Computed values

| crystal | symmetry | system | method | remark | result |
|---|---|---|---|---|---|
| tetragonal PtTe | P42/mmc | - | r2SCAN+rVV10 | - | states at the Fermi level 0.091 per eV per atom |
| trigonal YGaIrO6 | P-31c | at 300 K | r²SCAN | - | frequency below which heat is carried (50%) 65 cm-1; frequency below which heat is carried (90%) 130 cm-1 |
| triclinic Zn2V3O8 | P1 | at 600 K | r2SCAN+U | - | lattice thermal conductivity (a) 4.3 W/(m K); lattice thermal conductivity (b) 3.7 W/(m K); lattice thermal conductivity (c) 4.5 W/(m K) |
| hexagonal InGaO3 | - | F replacing O, site 4f at 1/3 2/3 0.09, in the growth that favours it most | r2SCAN with HSE06 band edges | - | formation energy with Fermi level at valence band top (charge +1) -2.97 eV; formation energy with Fermi level at valence band top (charge 0) 0.29 eV |
| rhombohedral Sr2Zn17 | R-3m | zinc 2p core state, reference: zinc, in space group 194 | r²SCAN | - | binding energy from the Fermi level 1021.60 eV; binding energy shift -0.20 eV; initial state part of the shift -0.13 eV; screening part of the shift -0.07 eV |
| rhombohedral MnIO2 | R-3m | - | r2SCAN+U | - | field gradient Vzz (Mn) 3.67 ×10²¹ V/m²; field gradient's asymmetry (Mn) 0.00; quadrupole coupling size (Mn) 29.3 MHz; highest NQR line (Mn) 8.79 MHz; field gradient Vzz (I) 124 ×10²¹ V/m²; field gradient's asymmetry (I) 0.00 |
| La3Re2O9 | P-1 | - | r²SCAN | - | electron density of states mass 4.6 m_e; effective density of conduction states at 300 K 2.5e+20 per cm³; distance to the next conduction band 0.25 eV; hole mass 11 m_e; hole density of states mass 9.4 m_e; effective density of valence states at 300 K 7.2e+20 per cm³ |
| monoclinic Zr15VSi16 | Cm | - | r²SCAN | the magnetic order is undecided | net magnetic moment 0.01 μB per atom |
| C14H9BrN2O2 | P21 | - | r2SCAN + spin-orbit coupling | - | valence spin splitting 2 meV; conduction spin splitting 1 meV |
| tetragonal CaYNi2 | P4/mmm | on the lattice of CaYPt2 | r²SCAN | - | mean distance to the nearest neighbour 2.942 Å; mean distance from the Ni site to its 14 nearest neighbours 3.223 Å |
| tetragonal Rb4AgBr5 | I4 | - | r2SCAN+rVV10 | - | distance to the next valence band 0.00 eV |
| trigonal BiSnSbO6 | P312 | Ni replacing Sn | HSE | further charges may be stable | transition level above valence band (0/-1) 0.61 eV; transition level below conduction band (0/-1) 2.84 eV; transition level above valence band (-1/-2) 0.84 eV; transition level below conduction band (-1/-2) 2.60 eV |
| monoclinic Ca3Cu4Sn4 | C2/m | - | r²SCAN | - | volume 22.7 Å³ per atom |
| AgCuIn2 | Amm2 | - | HSE | doubtful: the k-mesh, or the interpolation on it, may be too coarse | density of states within about 0.2 eV of the Fermi level 0.293 states/eV per atom; mean Fermi velocity 11.62 10⁵ m/s |
| rhombohedral Sr6ScGa(BO3)6 | R-3 | at 300 K | r²SCAN | - | lattice thermal conductivity within one 100 nm grain (a) 1.9 W/(m K); lattice thermal conductivity within one 100 nm grain (b) 1.9 W/(m K); lattice thermal conductivity within one 100 nm grain (c) 2.5 W/(m K) |
| trigonal Li3DySb2 | P-3m1 | H interstitial defect, in the growth that favours it most | r2SCAN with HSE06 band edges | - | formation energy with Fermi level in mid gap 1.45 eV |
| monoclinic Li3Fe2O6 | C2/m | - | r2SCAN+U | - | mean Bader basin volume (Li) 2.9 Å³; mean Bader basin volume (Fe) 6.5 Å³; mean Bader basin volume (O) 13.0 Å³ |
| tetragonal LaPd5Ag2(100) | I4/mmm | 6.2 Å film | GGA-PBEsol | - | work function 4.14 eV |
| Y2PdCuAl4 | Amm2 | - | r²SCAN | - | states at the Fermi level 0.26 per eV per atom |
| tetragonal SrAu2Al2 | I4/mmm | - | r²SCAN | - | wavelength (dip in reflectance) 590 nm; reflectance (dip in reflectance) 62 % |
| trigonal Ga4B2PSb5 | P3m1 | - | PBEsol+SOC | - | computed band gap 0.00 eV |
| rhombohedral Fr3Cs2AgSbP | R3m | - | r²SCAN | - | volume 43.9 Å³ per atom |
| ScPuO4 | R-3m | - | r²SCAN | - | computed least direct gap 1.28 eV; computed band gap with spin-orbit coupling 0.92 eV |
| orthorhombic K2NaAlP2(011) | Ibam | P termination above K | r2SCAN+rVV10 | - | outer atoms move out from slab middle (P) -0.22 Å |
| S impurity in Al at T = 600 K | - | - | r²SCAN | - | free energy of segregation to grain boundaries -1.07 eV; segregation energy at the deepest site -1.35 eV; volume added per dissolved atom 6.94 Å³ |
| hexagonal YMg14Zr | P-6m2 | - | r²SCAN | - | formation energy 0.04 eV per atom |
| orthorhombic HgCdS2 | Pna21 | H interstitial defect, in the growth that favours it most | r2SCAN+rVV10 with HSE06 band edges | - | formation energy with Fermi level at valence band top (charge +1) 0.04 eV; formation energy with Fermi level at valence band top (charge 0) 1.36 eV |
| trigonal YTc2O8 | P-3m1 | - | HSE | - | computed gap of one spin 4.25 eV |
| a-Al2O3-HfO2-Sc2O3 (33.1 mol% Al2O3 and 10.8 mol% Sc2O3, balance HfO2) | - | - | r2SCAN+rVV10 | a learned potential made the glass | density 6.192 g/cm³; Young's modulus 161.034 GPa; mean coordination of the cations 5.582; mean bond length 1.997 Å; formation energy -3.515 eV/atom |
| tetragonal Cs2AgHgCl6 | I4/mmm | - | HSE | - | computed least direct gap 1.00 eV; computed band gap with spin-orbit coupling 0.87 eV |
| orthorhombic KTb2CuS4 | Cmcm | at 600 K | r²SCAN | - | lattice thermal conductivity within one 100 nm grain (a) 1.8 W/(m K); lattice thermal conductivity within one 100 nm grain (b) 0.78 W/(m K); lattice thermal conductivity within one 100 nm grain (c) 0.95 W/(m K) |
| orthorhombic Mg2MnO4 | Cmmm | at 300 K | r2SCAN+U | - | median speed (heat carriers along the best direction) 4.1 km/s; median lifetime (heat carriers along the best direction) 5.0 ps |